Computed values

Within MACE-MPA-0 (machine-learned potential), Pb4Sn2S3Se3 (space group Cm) is found to have a volume of the unit cell of 678.2 Å³ and a number of atoms in the cell of 24.
MnFeCo2 (space group P2/m) was studied in PBE, where its volume of the conventional unit cell equals 46.26 Å³, its number of atoms in the cell equals 4 and its volume per atom equals 11.56 Å³.